According to r2SCAN+U, MgNiO7P2 (C2) has a volume per atom of 11 Å³/atom. According to r2SCAN+rVV10, amorphous Si oxynitride with 30% N (remark: a learned potential made the glass; the cells have voids) has a high-frequency dielectric constant ε_∞ of 2.63 and an ε(0) of 4.98. At the r2SCAN + spin-orbit coupling level, hole transport in C3Er2Mo2 (C2/m) (remark: The undoped crystal's own electrons and holes change the coefficient by 10 μV/K or more up to 10²¹ per cm³ at 300 K, up to 10²¹ at 600 K and up to 10²¹ at 900 K, and the second set's often at heavier doping and lower temperature too. Those values, of which some even have their sign reversed, hang on the overlap, and on giving electrons and holes the same relaxation time. r2SCAN can close a real gap) shows an absolute Seebeck coefficient S(T = 300 K) at doping level N = 1e+18 cm⁻³ of -10 μV K⁻¹, an absolute Seebeck coefficient S(T = 300 K) at doping level N = 1e+19 cm⁻³ of -10 μV K⁻¹, an absolute Seebeck coefficient S(T = 300 K) at doping level N = 1e+20 cm⁻³ of -10 μV K⁻¹ and an absolute Seebeck coefficient S(T = 300 K) at doping level N = 1e+21 cm⁻³ of -2 μV K⁻¹. According to r2SCAN+rVV10, PbSe4Tl2Zr (C2/c) has a bulk modulus K of 44 GPa. At the AM05 level, C4Ge2HfTi (P3m1) (remark: doubtful) shows an electron effective mass m* of 0.48 m_e. At the r2SCAN meta-GGA level, La8RuIr5 (I-4) shows a volume per atom of 26 Å³/atom. According to r2SCAN meta-GGA, Mn3Pd (Pm-3n) has a crystallographic density D_x of 7.64 g cm⁻³, an energy relative to competing phases of 38 meV/atom, a cohesive energy (E_coh) of 3.69 eV atom⁻¹ and a N(E_F) of 0.44 per eV per atom. At the r2SCAN meta-GGA level, Sb substituting for Te (Sb_Te) (site 1 of 4) in Cd6HgSe3Te4 (Imm2) (on 1 of 8 sublattice sites) shows a lattice parameter a of 4.478 Å, a length of lattice vector b of 4.479 Å, a c lattice constant of 45.24 Å, a mean distance between the dopant and its 4 nearest neighbours of 2.789 Å and a lattice volume change on a per-atom basis of -0.132 %. According to r2SCAN meta-GGA, GeSnTb (Cmcm) has a shortest Ge–Ge bond length of 2.61 Å, a shortest Sn–Sn bond length of 2.94 Å and a closest Tb–Ge contact distance of 3.03 Å. According to r2SCAN meta-GGA, MgO7P2Sn (P-1) has an EFG V_zz (Mg) of -2.91 ×10²¹ V/m², a Mg-site field-gradient asymmetry parameter of 0.27, an unsigned quadrupole coupling constant (QCC) of Mg of 14.0 MHz, a Mg NQR frequency ν_NQR (highest line) of 4.15 MHz, an EFG V_zz (Sn) of 12.8 ×10²¹ V/m² and a Sn-site field-gradient asymmetry parameter of 0.95. According to HSE06 hybrid DFT, K3Li2Nb5O15 (P4/mbm) has a computed minimum vertical band gap of 3.582 eV and a hole eff. mass (directional harmonic avg.) of 1.853 m_e. In the lab, K3Li2Nb5O15 (P4bm) shows a band gap of 3.2 eV (298 K). At the DFT-LDA level, Ag2CoInPd (P3m1) (+0.8% biaxial strain parallel to (0001)) shows a magnetic moment per atom of 0.3 μB/atom.